[AM05] germanium (Ge): unit cell volume = 185.9 Å³, number of atoms in the cell = 8, volume per atom = 23.24 Å³
[PBEsol] Y₂PbTiO₆ [R32]: unit cell volume (hexagonal axes) = 435.9 Å³, number of formula units Z = 3
[PET-OMat-S (machine-learned potential)] InSbPAs [Pmm2] (remark: doubtful: it relaxed to a cell whose proportions differ from the given one's by over 8%): conventional cell volume (4 atoms) = 98.77 Å³
[MACE-MPA-0+D3(BJ) (machine-learned potential)] AlIn₇O₁₂ [P1]: volume of the unit cell = 239.4 Å³, number of formula units Z = 1, volume per atom = 11.97 Å³
[PBEsol] YPt₂Sn₂ [I4/mmm]: volume of the unit cell (10 atoms) = 218.7 Å³
[r2SCAN+D3(BJ)] Cd₃Zn₂S₅ [Imm2]: volume of the unit cell = 450.6 Å³, number of formula units Z = 2
[r2SCAN+SOC] TaVSn [Imma]: conventional cell volume (Z = 4) = 209.0 Å³
[PBEsol0+SOC] Cd4HgTe5 [R3m]: unit-cell volume (hexagonal axes) = 1014 Å³, number of atoms in the cell = 30
[LAK] wurtzite-stannite copper cadmium germanium sulfide [Pmn2₁]: cell volume = 333.6 Å³, number of formula units Z = 2
[r2SCAN] Tb2Cu2Cd [Cmmm]: unit cell volume (10 atoms) = 212.1 Å³
[PBEsol] SrZn₅ [P6/mmm]: cell volume = 107.1 Å³, number of formula units Z = 1, volume per atom = 17.84 Å³
[PBE] BiIn3PAs3 [Amm2]: volume of the unit cell (16 atoms) = 495.9 Å³, volume per atom = 30.99 Å³
[LAK] CsCl-type ZrIr: volume of the conventional unit cell (2 atoms) = 36.99 Å³
[PET-OMat-S (machine-learned potential)] iron monosilicide (FeSi) [F-43m]: cell volume = 137.4 Å³, number of formula units Z = 4
[PET-OMat-S (machine-learned potential)] BaIr₂As₂ [I4/mmm]: unit cell volume (10 atoms) = 219.0 Å³
[r2SCAN] Cd5Si5Sb2As8 [I-4]: volume of the conventional unit cell = 2010 Å³, number of atoms in the cell = 80
[r2SCAN] MnSc2HfS6 [R3]: volume of the unit cell (hexagonal axes, Z = 3) = 625.8 Å³
[MACE-MPA-0 (machine-learned potential)] antiperovskite lithium oxychloride: unit-cell volume (Z = 1) = 60.07 Å³, volume per atom = 12.01 Å³
[r2SCAN] Zn₂GeO₃ [P2₁/c]: unit cell volume = 322.8 Å³, number of atoms in the cell = 24
[PBE] Ta3Se2 [Aem2]: cell volume (40 atoms) = 969.4 Å³
[r2SCAN] L12 yttrium trialuminide: unit cell volume (Z = 1) = 76.28 Å³
[r2SCAN+rVV10] Ge₂Sc₂SeTe₄ [Cm]: unit cell volume = 500.6 Å³, number of atoms in the cell = 18, volume per atom = 27.81 Å³
[HSE06] Rb2NaRhF6 [Fm-3m]: volume of the unit cell (Z = 4) = 624.3 Å³
[PBE] Li₂Co₁₂As₃P₄ [P-6]: cell volume V = 250.3 Å³, number of atoms in the cell = 21